First-principles data

When cubic MnKCl3 (at p = 4 GPa) is calculated with HSE06 hybrid DFT, the volume is 23.3 Å³/atom.

When CS2 (space group Cmce, No. 64) (+3% (010) biaxial strain) is calculated with r2SCAN+D3(BJ), the volume is 26.5 Å³/atom.